DFT (r2SCAN) run on Na₁₁CuC₁₂O₁₂N₁₂ in C2 finished: total spin moment per formula unit = 0.00 μB
r²SCAN+rVV10 run on NaNi₂AlO₆ in P2/m finished: total magnetic moment = 0.00 μB/formula unit
DFT (r2SCAN) run on D019 GdAl₃ finished: magnetic moment = 0.00 μB/formula unit
DFT (r2SCAN) run on Cs2CaF4 in I4/mmm finished: magnetic moment = 0.00 μB per formula unit
DFT (r2SCAN) run on ordered spinel Li₂NiMn₃O₈ finished: net moment m per formula unit = 7.0 μ_B
DFT-PBE run on SrBaDySbO₆ in F-43m (remark: other calculations of this phase find no net moment) finished: magnetic moment = 5.0 μB/formula unit
DFT (r2SCAN) run on La₃Sc₂Ga₃O₁₂ in Ia-3d finished: net moment m per formula unit = 0.00 μ_B
DFT-PBEsol run on NaCl-type PaAs finished: total spin moment = 0.00 μB/formula unit
DFT (r2SCAN) run on Nb₂V₄C₃S₃ in C2/c finished: magnetic moment = 0.00 μB per formula unit
DFT (r2SCAN) run on BaTa₂O₆ in Fm-3m finished: net magnetic moment = 0.00 μB per formula unit
DFT (r2SCAN) run on YBO₃ in R-3c finished: net magnetic moment = 0.00 μB/formula unit
DFT-PBE run on BaPdF2 in Fm-3m finished: total magnetic moment per formula unit = 0.00 μB
r²SCAN+D4 run on LaSbTe in Pnma finished: magnetic moment = 0.00 μB per formula unit
r²SCAN+rVV10 run on ScAsTe in P4/nmm finished: net magnetic moment = 0.00 μB per formula unit
DFT-PBEsol run on NiFe in Pm-3m finished: net moment per formula unit = 3.38 μB
DFT (r2SCAN) run on ScCo2B2C in I4/mmm finished: total magnetic moment per formula unit = 0.00 μB